## Cd₄LiP₃ (R-3m), temperature: 300
PET-OMAD, anharmonic (SCPH), at 300 K (on a structure that the potential relaxed and DFT didn't) results
V(300 K) from SCPH with an ML potential: 21.33 Å3/atom

## CdF₄Pb (P4/mmm), temperature: 300
PET-OMAD, anharmonic (SCPH), at 300 K (on a structure that the potential relaxed and DFT didn't) results
V(300 K) from SCPH with an ML potential: 15.28 Å3/atom

## NaAg2CoF6 (Fm-3m), temperature: 300
PET-OMat, anharmonic (SCPH), at 300 K (on a structure that the potential relaxed and DFT didn't) results
V(300 K) from SCPH with an ML potential: 13.84 Å3/atom